Simulation summary

Within PBEsol+DMFT at 600 K with a fixed double counting, paramagnetic, FeCo4Ni7 (space group No. 2) is found to have a paramagnetic DMFT band gap of 0.0 eV, a largest DMFT instantaneous local moment m_inst along the spin quantisation axis of 2.71 μ_B and a largest long-lived local moment of the paramagnet along a single axis from dynamical mean-field theory of 2.45 μ_B.
Within r²SCAN, Rb4NaSnWO3F9 (space group No. 160) is found to have a crystallographic density D_x of 4.71 g/cm3, a formation energy ΔE_cp relative to the most competing phases of -3 meV atom⁻¹ and a cohesion energy of 4.53 eV atom⁻¹.
Within r²SCAN+rVV10, Y2Te2S (space group No. 72) (at 300 K) is found to have a third-order force as a percentage of the second-order force for classical thermal displacements of 18, a 4ph percentage of the scattering rate of heat-carrying modes of 16 and a percentage contribution of tunneling to thermal conductivity of 9.
Mg3La3Zn2Al (space group No. 189) was studied in r²SCAN, where its crystallographic density D_x equals 4.644 g/cm3, its mean nearest-neighbour distance equals 3.042 Å, its cell parameter a equals 7.535 Å, its unit-cell edge length c equals 4.707 Å and its ⟨d⟩ from the La site to its 11 NNs equals 3.435 Å.
Within r²SCAN, Y3NiAlS7 (space group No. 173) (at 600 K) is found to have a third-order force as a percentage of the second-order force for classical thermal displacements of 25, a 4ph percentage of the scattering rate of heat-carrying modes of 7 and a percentage contribution of tunneling to thermal conductivity of 29.
WRh3 on GaP(001) was studied in r²SCAN with HSE06 band edges (remark: this method failed its lab check), where its barrier height Φ_Bn equals 1.25 eV and its barrier height Φ_Bp equals 0.99 eV.
Within r²SCAN with HSE06 band edges, the point defect Al_{Zn} in Cu2ZnSiTeS3 (space group No. 8) (remark: further charges may be stable) is found to have an ε(-/+) − E_v of 1.46 eV and an E_c − ε(-/+) of 0.39 eV.
Within r²SCAN+rVV10 shifted to the HSE06 gap, Ra2Ca2Bi2S (space group No. 139) is found to have a theoretical onset energy in excess of the band gap E_g of 0.03 eV, a photon energy hν at the 10 per micron onset of direct absorption of 1.80 eV, a 589 nm absorption coefficient due to k-conserving transitions of 15 per μm and an ideal PCE at 0.5 μm absorber thickness (direct transitions only) of 29.8 %.
Within r²SCAN, the (01-11) surface of Ti3Nb2C3N2 (space group P-3m1) is found to have a work function of 3.18 eV.
Au7Zn3Ga (space group No. 12) was studied in r²SCAN, where its volume-normalized absorption cross section of a small nanosphere in water (400–700 nm) equals 17 μm²/μm³ and its volume-normalized absorption cross section of a small nanosphere in water (700–1350 nm) equals 2.5 μm²/μm³.
AuSn(0001) (P6_3/mmc) grown on nickel disilicide (111) (Fm-3m) was studied in r²SCAN+rVV10, where its shortest interfacial contact distance equals 2.48 Å and its ΔΦ (AuSn relative to NiSi2) equals 0.136 eV.
Interstitial O in Zn2SiO4-III (space group Pnma) was studied in r²SCAN with HSE06 band edges, where its ε(0/+) − E_v equals 1.35 eV, its E_c − ε(0/+) equals 3.36 eV, its ε(-/0) − E_v equals 2.67 eV, its E_c − ε(-/0) equals 2.03 eV, its ε(2-/-) − E_v equals 3.91 eV and its E_c − ε(2-/-) equals 0.80 eV.
La2MgNi3Ge4 (space group No. 115) was studied in r²SCAN, where its volume-normalized absorption cross section of a small nanosphere in water (400–700 nm) equals 16 μm²/μm³ and its volume-normalized absorption cross section of a small nanosphere in water (700–1350 nm) equals 8.1 μm²/μm³.
Ba5Nd8Mn4O21 (space group I4/m) was studied in r²SCAN+U, where its Pugh's ratio B/G equals 2.16, its longitudinal acoustic velocity equals 5.30 km s⁻¹, its speed of sound (transverse waves) equals 2.83 km s⁻¹, its average speed of sound equals 3.17 km s⁻¹, its θ_D equals 375 K and its lower limit of lattice thermal conductivity equals 0.97 W/m·K.
Within r²SCAN, Sr3Pd2Pt2Ga4 (space group No. 164) is found to have an energy width ΔE of the hyperbolic window of 0.00 eV and an average imaginary part of the interband relative permittivity (800–2500 nm) of 18.
Within r²SCAN, V2MnAl (space group No. 71) is found to have a V 3d partial density of states at the Fermi level per eV per V atom of 1.12, a Mn 3d partial density of states at the Fermi level per eV per Mn atom of 0.47 and an Al 3p partial density of states at the Fermi level per eV per Al atom of 0.24.
Within r²SCAN, SrPd9Al2 (space group No. 141) is found to have an unsigned quadrupole coupling constant (QCC) of Al of 6.34 MHz and a frequency of the uppermost Al NQR line of 1.88 MHz.
Within r²SCAN with HSE06 band edges, the point defect H_{i} in Na3Ag3W2O6F6 (space group No. 148) (in equilibrium with the phases into which the crystal would decompose) is found to have a charge-state +1 formation energy (E_F at the VB maximum) of -0.56 eV, a charge-state 0 formation energy (E_F at the VB maximum) of 2.24 eV and a charge-state -1 formation energy (E_F at the VB maximum) of 4.59 eV.
BaSrN2Cl (space group No. 2) was studied in r²SCAN-L, where its average volume per atom equals 21.6 Å3/atom.
Within r²SCAN, Ta2ReBe2 (space group No. 127) is found to have an average volume per atom of 13.0 Å3/atom.
RbEr(SeO3)Cl2 (space group No. 14) was studied in r²SCAN, where its Pugh's ratio B/G equals 2.07, its longitudinal acoustic velocity equals 3.53 km s⁻¹, its speed of sound (transverse waves) equals 1.91 km s⁻¹, its average speed of sound equals 2.14 km s⁻¹, its θ_D equals 221 K and its lower limit of lattice thermal conductivity equals 0.50 W/m·K.
La3RhZn (space group No. 12) was studied in r²SCAN, where its resistivity–mean free path product along the worst axis equals 37.6 ×10⁻¹⁶ Ω m².
Within RPA+ on HSE06's orbitals, Ru diffusing interstitially in AlAs (neutral, unpaired electrons: 2) is found to have a migration barrier in all three dimensions of 1.42 eV.
Within r²SCAN, YZn3Si (space group No. 107) is found to have a ħω_p of 4.2 eV, a r.m.s. band velocity at the Fermi level of 0.80 ×10⁶ m/s, a Fermi-level density of states g(E_F) summed over spin of 0.18 per eV per atom, an electron–phonon mass-enhancement parameter λ of 0.20, a transport e-ph coupling strength (λ_tr) of 0.22 and a phonon energy at 50% of the integrated transport EPC strength λ_tr of 15 meV.
Pb2P2O7 (space group No. 2) was studied in r²SCAN, where its C11 equals 122 GPa, its C12 equals 18.3 GPa, its C13 equals 34.9 GPa, its C22 equals 106 GPa, its C23 equals 28.6 GPa and its C33 equals 107 GPa.
Within r²SCAN+rVV10 shifted to the HSE06 gap, CsSrRuCl6 (space group No. 149) is found to have a theoretical onset energy in excess of the band gap E_g of 0.04 eV, a photon energy hν at the 10 per micron onset of direct absorption of 4.59 eV, a 589 nm absorption coefficient due to k-conserving transitions of 0.00 per μm and an ideal PCE at 0.5 μm absorber thickness (direct transitions only) of 4.6 %.
C6H8CdN10O4 (space group No. 15) was studied in r²SCAN+rVV10, where its shear modulus μ equals 7.7 GPa, its E equals 20.6 GPa, its ν equals 0.34, its crystallographic density D_x equals 2.23 g/cm3, its bulk modulus under hydrostatic loading equals 18.0 GPa and its elastic anisotropy index Aᵁ equals 2.5.
Hf4BN3 (space group No. 221) was studied in PBEsol + spin-orbit coupling, where its T_c assuming an effective Coulomb repulsion μ* of 0.10 equals 3.7 K and its T_c assuming an effective Coulomb repulsion μ* of 0.16 equals 1.2 K.
Li2MgHgI6 (space group No. 146) was studied in r²SCAN+rVV10, where its energy above the hull (EAH) equals 35 meV atom⁻¹, its cohesion energy equals 2.43 eV atom⁻¹, its crystallographic density D_x equals 5.04 g/cm3 and its E_form (SOC) equals -0.965 eV atom⁻¹.
The (010) surface of Ba5Bi2O10 (space group Cc) (ending in Ba2O2 over O, from the bulk band edges) was studied in r²SCAN, where its surface ionisation energy equals 4.23 eV.
Within r²SCAN, LaGa(PO4)2 (space group No. 147) is found to have a conduction-band Fröhlich electron–phonon coupling constant of 36.3, a hole Fröhlich coupling constant of 6.80 and an effective longitudinal optical phonon frequency of 47 meV.
Within DD-RSH-CAM, the point defect Va_{S} in tetragonal AgGaS2 is found to have an ε(0/2+) − E_v of 1.19 eV, an E_c − ε(0/2+) of 1.60 eV, an ε(-/0) − E_v of 2.25 eV, an E_c − ε(-/0) of 0.54 eV, an ε(2-/-) − E_v of 2.71 eV and an E_c − ε(2-/-) of 0.09 eV.